| crystal | space group | system | experimental value | functional | electronic specific-heat coefficient γ [mJ/(mol K²)] |
|---|---|---|---|---|---|
| Sc3RhGaAl2Sn2 | - | (010) film, about 12 Å thick ({10-10} on the underlying hexagonal axes), with Mg for the outermost Sc | - | PBEsol+DMFT | 7.263 |
| CoAuSn4 | P4/mmm | - | - | PBEsol+DMFT | 7.668 |
| Co$_4$Ca$_2$B$_4$ON | Cmmm | ε_[100] = +2.4%, uniaxial | - | PBEsol+DMFT | 24.86 |
| IrRh$_2$Co | I-4m2 | - | - | PBEsol+DMFT | 24.544 |
| Mo2SiGe | Cmmm | - | - | PBEsol+DMFT | 9.040 |
| In$_2$Ni$_4$Co$_2$BC | I4/mmm | with the lattice vectors of Ir$_2$Ni$_4$In$_2$BC | - | PBEsol+DMFT | 62.07 |
| FeTaAs | P-62m | - | - | PBEsol+DMFT | 19.245 |
| Ti3MoAlCo | Amm2 | - | - | PBEsol+DMFT | 11.070 |
| CsCl-type cobalt monosilicide (CoSi) | - | ε_[001] = -1.6%, uniaxial | unstrained CoSi (P213): Sommerfeld coefficient 1.3 mJ/(mol K²) | PBEsol+DMFT | 7.046 |
| MnCrHf$_2$ | Fm-3m | -3% [111] uniaxial strain, lateral dimensions fixed | - | PBEsol+DMFT | 39.172 |
| Ni$_3$RuLu$_2$ | R-3m | - | - | PBEsol+DMFT | 17.502 |
| Sn$_5$Co$_4$Fe | P4/mmm | - | - | PBEsol+DMFT | 49.54 |
| Ti6O | P-31c | - | - | PBEsol+DMFT | 11.984 |
| PbV$_5$ | Cmmm | - | - | PBEsol+DMFT | 20.412 |
| Ti2Co2Al | Immm | - | - | PBEsol+DMFT | 8.965 |
| 1T-niobium ditelluride (NbTe2) | - | - | NbTe2 (C2/m): Sommerfeld coefficient 3 mJ/(mol K²) | PBEsol+DMFT | 5.526 |